DFT results

r2SCAN+D4 run on Hg3Al2S4 (space group C2/m) finished: total magnetic moment = 0.00 μB/formula unit
MS2 run on Th3Si2 (space group P4/mbm) finished: total magnetic moment = 0.00 μB/formula unit
r²SCAN run on CrNi7 (space group P4/mmm) finished: total magnetic moment = 0.9 μB/formula unit
r2SCAN+D4 run on YBiAlTe3 (space group P-3m1) finished: total magnetic moment = 0.00 μB/formula unit